We ran PBEsol on UIrPb2 (Immm) and found that its mean atomic volume is 24.3 A^3/atom. When a 2D sheet of PtS2 (P63mc) (2-layer-thick film) is calculated with sX-LDA (remark: doubtful), the surface IP is 6.49 eV. When ordered Na1.5Li0.5MnO3 (C2/m) is calculated with r2SCAN+U, the Mn quadrupolar coupling constant CQ (absolute value) is 8.85 MHz and the highest NQR transition frequency for Mn is 2.65 MHz. We ran r2SCAN+rVV10 on KNaLaTaO5 (P4/nmm) and found that its density is 5.59 g/cm^3, its formation energy ΔEcp relative to the most competing phases is -17 meV per atom and its cohesive energy (E_coh) is 6.22 eV atom⁻¹. We ran r2SCAN on Zr6ON5 (C2/m) and found that its fraction of daylight transmitted by a 10-nm-thick film is 47 %, its width of the photon-energy range with hyperbolic dispersion is 0.00 eV and its mean imaginary part of the interband dielectric function from 800 to 2500 nm is 45. We ran r2SCAN on the (101) surface of K2H7P3O9 (P-1) (ending in H (out of HO) over O, H, HO, P, O (out of HO) and P, from the bulk band edges) and found that its surface IP is 7.28 eV. When NaMnO4 (P21/c) is calculated with r2SCAN, the G-modulus is 11.4 GPa, the E is 29.3 GPa, the negative ratio of transverse to axial strain is 0.29, the density is 2.81 g/cm^3, the bulk modulus of elasticity is 21.8 GPa and the A^U is 1.6. We ran r2SCAN on ZnScGaO4 (Imma) and found that its nearest-neighbour bond length d(Zn–O) is 1.97 Å, its nearest-neighbour bond length d(Ga–O) is 2.00 Å and its nearest-neighbour bond length d(Sc–O) is 2.08 Å. We ran phonons alone in PBEsol, with the spins held in order, at 300 K on Fe3ZnSn2 (P6/mmm) and found that its phonon-limited electrical resistivity at room temperature is 47.35 micro-ohm cm and its electronic mean free path ℓ (300 K, phonon scattering only) is 4.1 nm. We ran r2SCAN+rVV10 on C36H30N4 (P-1) and found that its mean Bader basin volume V_Bader of C is 9.6 Å3, its mean Bader basin volume V_Bader of H is 6.9 Å3 and its mean Bader basin volume V_Bader of N is 23.0 Å3. When Be migration by the interstitial mechanism in ZnO (P63mc) (wurtzite, charge +2) is calculated with HSE06, the 2D migration barrier in the (0 0 1) plane is 0.77 eV. We ran r2SCAN+U+rVV10 on TlMn2InCl6 (C2/c) and found that its enthalpy of formation is -1.33 eV atom⁻¹. When Ti2Rh2BiSb (Pm) is calculated with r2SCAN, the electron DOS effective mass is 1.5 m_0, the electron effective density of states (Nc) at room temperature is 4.4e+19 cm^-3, the splitting between the lowest and second-lowest conduction bands is 0.01 eV, the hole effective mass mh* is 0.93 m_0, the m*_DOS,h is 2.4 m_0 and the valence-band effective DOS at room temperature is 9.1e+19 cm^-3. When SrIr4In6 (I-42m) is calculated with r2SCAN, the principal EFG component Vzz at the Sr site is 8.63 ×10²¹ V/m², the ηQ(Sr) is 0.00, the Sr quadrupolar coupling constant CQ (absolute value) is 63.7 MHz and the highest NQR transition frequency for Sr is 10.6 MHz. When NiTh6Cl15 (Im-3m) is calculated with r2SCAN+rVV10, the saturation magnetization is 0.017 T and the spin polarization at EF is 97 %. When Fe2TaTe3 (P21/m) is calculated with r2SCAN+rVV10, the mean atomic volume is 23.9 A^3/atom. When ordered Hg0.5Cd0.5SnSb2 (I-4) is calculated with r2SCAN, the lowest zone-centre optic mode frequency (negative when imaginary) is 26.66 1/cm. We ran N12-SX on CsNaBr2 (P4/nmm) (-0.75% biaxial strain in the (001) plane) and found that its calculated smallest direct gap is 5.173 eV. When Ca2Pt4GaAl3 (P-4m2) is calculated with r2SCAN, the unscreened intraband plasma energy is 4.69 eV, the smallest principal Drude plasma energy ħω_p is 3.54 eV, the lowest plasmon energy is 11.44 eV, the plasmonic figure of merit −ε′/ε″ at 633 nm is 0.98, the αs (opaque sample) is 30 % and the fraction of daylight transmitted by a 10-nm-thick film is 35 %. We ran r2SCAN on LaY2InO (P4/mmm) and found that its compression modulus is 79 GPa. When Hf3Zr3NiSn2 (P-62m) is calculated with r2SCAN, the N_5d(EF) of Hf in states/(eV·Hf atom) is 0.76, the N_4d(EF) of Zr in states/(eV·Zr atom) is 1.03, the N_3d(EF) of Ni in states/(eV·Ni atom) is 0.40, the N_5s(EF) of Sn in states/(eV·Sn atom) is 0.009 and the N_5p(EF) of Sn in states/(eV·Sn atom) is 0.20. When a Cl interstitial (Cl_i) in AsS (Pbcn) is calculated with the study of a defect (r2SCAN+rVV10, against HSE06's band edges), the mid-gap defect formation energy in the most favourable chemical-potential limit is 1.88 eV and the interstitial formation energy at mid-gap (elemental reference) is 0.68 eV. We ran r2SCAN+rVV10 on Y8NiTe4Se3 (R-3m) and found that its R(450 nm) is 25 %, its R(550 nm) is 21 %, its R(633 nm) is 30 % and its R(650 nm) is 33 %. We ran r2SCAN+rVV10 on Ca2CdSbP (Cmc21) and found that its hole effective mass along [100] is 0.13 m_0, its hole effective mass along the b axis is 0.41 m_0 and its hole mass parallel to the c-axis is 0.68 m_0. When ScPd6Si4 (P-6m2) is calculated with r2SCAN, the average Sc Bader charge is 1.64 e, the average Pd Bader charge is -0.63 e and the average Si Bader charge is 0.54 e. We ran r2SCAN on NbNi3Zn2 (P4/mmm) and found that its resistivity × MFP, worst axis is 12.6 ×10⁻¹⁶ Ω m². When LaRuPN (P4/nmm) is calculated with r2SCAN, the enthalpy of formation is -1.35 eV atom⁻¹. When BaIn2 (Imma) is calculated with PBEsol, the lowest zone-centre optic mode frequency (negative when imaginary) is 58.73 1/cm. When Ta2Nb3 (Fmmm) is calculated with r2SCAN, the λ at the reflectance dip is 570 nm and the dip reflectivity R_dip is 47 %. We ran PBEsol on ordered HfSSe0.5Te0.5 (P21/m) (using the Pt2S2SeTe cell parameters) and found that its calculated band gap Eg is 0.00 eV. We ran r2SCAN on zinc-blende BeS (F-43m) and found that its implicit (volume expansion) part of the temperature derivative of the energy gap at room temperature is 0.04 meV/K, its thermal-expansion term of the zero-point band-gap renormalisation is 22 meV and its thermal expansion (TE) correction to the static-lattice bandgap at room temperature is 27 meV. When a (010) slab of Sc4S3 (Cmmm) (top layer Sc2S2, then Sc2S) is calculated with r2SCAN, the E_vac − EF is 3.10 eV.